Within r²SCAN, the (11-24) surface plane of NiAs-type magnesium selenide is found to have a γ_surf of 0.61 J/m2. Within vdW-DF-cx, the (010) surface plane of BaWN3 [C2/m] (7.7 Å thick film) (remark: doubtful: it includes the strain energy of another functional's geometry) is found to have a γ_surf of 0.91 J/m2.